DFT results

alpha-molybdenum trichloride (C2/m) by DFT (r2SCAN) → magnetic moment 0.00 μB per formula unit
Ga₃CuMg₃ (C2/m) by DFT (r2SCAN) → magnetic moment 0.00 μB per formula unit
CaCdSi₂O₈H₄ (P1) by r²SCAN+rVV10 → magnetic moment 0.00 μB per formula unit
L21 GaVRu₂ by r²SCAN+rVV10 → magnetic moment 0.00 μB per formula unit
NiFe₃Y₆ (R-3m) by DFT (r2SCAN) → magnetic moment 0.00 μB per formula unit
Mg₂CuN₂ (I4/mmm) by r²SCAN+rVV10 → magnetic moment 0.00 μB per formula unit
Ga₃CuEu (I4mm) by hybrid DFT (HSE06) (remark: not the ground state) → magnetic moment 7.04 μB per formula unit
AgKTe (P6₃/mmc) by r²SCAN+rVV10 → magnetic moment 0.00 μB per formula unit
gadolinium vanadate (I4₁/amd) by hybrid DFT (HSE06) (remark: other calculations of this phase find no net moment) → magnetic moment 7.00 μB per formula unit
BeMo₃ (Pm-3n) by DFT (r2SCAN) → magnetic moment 0.00 μB per formula unit
Mo₃NbSe₂Te₆ (P3m1) by rVV10 (remark: another spin order may be lower) → magnetic moment 0.51 μB per formula unit
SnCrSeO₄ (P1) by r²SCAN+U+rVV10 → magnetic moment 0.00 μB per formula unit
TcCaO₄ (I4₁/a) by DFT (r2SCAN) → magnetic moment 0.00 μB per formula unit
AlGaFe₃ (R-3m) by DFT (r2SCAN) → magnetic moment 6.43 μB per formula unit
Sn4SbSe7 (Cm) by r²SCAN+rVV10 → magnetic moment 0.00 μB per formula unit
Mn₂Er₂C₃ (C2/m) by DFT (r2SCAN) (remark: 4f moments left out) → magnetic moment 0.00 μB per formula unit
TiAu₂Te₆ (P-3m1) by r²SCAN+D4 (remark: the magnetic order is undecided) → magnetic moment 0.12 μB per formula unit
Mn₂TiK₄As₄ (I-42m) by r²SCAN+rVV10 → magnetic moment 0.00 μB per formula unit
α-NiS (P63/mmc) by DFT (r2SCAN) → magnetic moment 0.00 μB per formula unit
Fe₁₅Pt (Pm-3m) by TM → magnetic moment 36.46 μB per formula unit
Pb₃S₂I₂ (C2/m) by optB86b-vdW → magnetic moment 0.00 μB per formula unit
MnScS₃ (Pnma) by DFT (r2SCAN) (remark: another spin order may be lower) → magnetic moment 4.00 μB per formula unit
GaCoBa₃O₆ (R-3c) by DFT (r2SCAN) → magnetic moment 0.00 μB per formula unit
ZnCuScY (P4/nmm) by DFT-PBEsol → magnetic moment 0.00 μB per formula unit
Sc₂Cu₂O₅ (Pna2₁) by hybrid DFT (HSE06) (remark: the magnetic order is undecided) → magnetic moment 0.00 μB per formula unit
NaHg (Cmcm) by DFT-PBE → magnetic moment 0.00 μB per formula unit
L10 FePd (P4/mmm) by DFT-PBEsol → magnetic moment 3.24 μB per formula unit
MnFePtNi (Cmmm) by DFT (LDA) (remark: doubtful; another spin order may be lower) → magnetic moment 3.28 μB per formula unit
RuRbP (P4/nmm) by vdW-DF3-opt2 → magnetic moment 0.00 μB per formula unit
InPrSe₂ (Amm2) by r²SCAN+SOC (remark: another spin order may be lower) → magnetic moment 2.12 μB per formula unit
In₄Sc₂O₉ (P-3c1) by DFT (r2SCAN) → magnetic moment 0.00 μB per formula unit
Ba₃SbN (Pnma) by DFT (r2SCAN) → magnetic moment 0.00 μB per formula unit